First-principles data

EuPtSi3 (I4mm); DFT (PBE); volume of the conventional unit cell (10 atoms) 181.3 Å³
rocksalt VO; DFT (PBEsol); volume of the unit cell 70.49 Å³; number of formula units Z 4; volume per atom 8.811 Å³
GeSc2SeTeS2 (Imm2); PET-OMAD-S (machine-learned potential); cell volume V 318.2 Å³; number of atoms in the cell 14; volume per atom 22.73 Å³
Zr2Tl3Al3 (P-4m2); DFT (PBE); cell volume V (8 atoms) 168.1 Å³
SrAu3Ga (I4mm); WC; volume of the conventional unit cell (10 atoms) 214.3 Å³; volume per atom 21.43 Å³
MgGa2S2Te2 (C2); PBEsol+D3(BJ); volume of the unit cell 354.6 Å³; number of formula units Z 2
ScAlO3 (R-3); DFT (LDA); volume of the unit cell (hexagonal axes, Z = 6) 293.5 Å³
Ho2MnGe3 (P6/mmm); DFT (PBE); volume of the conventional unit cell 241.0 Å³; number of atoms in the cell 12
KMgNiO6I (P312); DFT (r2SCAN); unit cell volume (10 atoms) 150.3 Å³
BaSrPdZn (R3m); r2SCAN+SOC; volume of the conventional unit cell (hexagonal axes) 427.5 Å³; number of atoms in the cell 12
Y3C2 (P-3m1); vdW-DF-cx; unit cell volume 101.5 Å³; number of atoms in the cell 5
Nd3Ni6Ga2 (Im-3m); DFT (r2SCAN); volume of the conventional unit cell 728.6 Å³; number of atoms in the cell 44
Sr2Sc2Bi2P (I4/mmm); r2SCAN+rVV10; unit-cell volume (Z = 2) 418.2 Å³
TiGe5 (P2_1/m); DFT (r2SCAN); volume of the conventional unit cell (Z = 8) 974.4 Å³; volume per atom 20.30 Å³
In2AlN3 (P3m1); PBE+D3; unit cell volume (12 atoms) 170.0 Å³
KNiO3 (P6_3/mmc); DFT (r2SCAN); volume of the conventional unit cell (Z = 2) 136.8 Å³
TiP-type HfP (P6_3/mmc); DFT (r2SCAN); cell volume 143.7 Å³; number of formula units Z 4
Rh4Sn7Pb (P-43m); hybrid DFT (HSE06); unit-cell volume (12 atoms) 257.0 Å³; volume per atom 21.42 Å³
La3Pd2Al9 (Immm); DFT (r2SCAN); cell volume V 571.8 Å³; number of atoms in the cell 28; volume per atom 20.42 Å³
Nb3Se2S4 (P1); PBE+D3(BJ); volume of the conventional unit cell (Z = 1) 174.5 Å³
TiTa2Mo6 (P-31m); DFT (r2SCAN); unit-cell volume (Z = 1) 144.9 Å³
Au2CdTe2 (P2_1/m); PET-OMat-S (machine-learned potential); cell volume V 252.2 Å³; number of atoms in the cell 10
SnO2 (P4_2/nmc); DFT (r2SCAN); unit cell volume (6 atoms) 68.61 Å³
Na2PtS2 (Immm); DFT (r2SCAN); unit cell volume 199.0 Å³; number of atoms in the cell 10; volume per atom 19.90 Å³
S2O3F4 (P-1); r2SCAN+D4; cell volume V (Z = 2) 250.2 Å³
Bi4S3O4 (Amm2); DFT (LDA); unit cell volume 401.6 Å³; number of formula units Z 2
W3Se4S2 (P-6m2); r2SCAN+rVV10; conventional cell volume (9 atoms) 183.3 Å³
α-Li4Zn(PO4)2; r2SCAN+U; conventional cell volume (60 atoms) 646.2 Å³
AlMo5 (Cmmm); DFT (r2SCAN); unit cell volume 185.5 Å³; number of atoms in the cell 12
Ca24PtSn3O32 (Pm-3m); r2SCANh; unit cell volume (Z = 1) 853.8 Å³; volume per atom 14.23 Å³
In5PAs3Sb (Imm2); GFN1-xTB (tight binding); cell volume 579.7 Å³; number of formula units Z 2
HfVSe2Te2 (P3m1); r2SCAN+D3(BJ); unit cell volume 305.8 Å³; number of formula units Z 2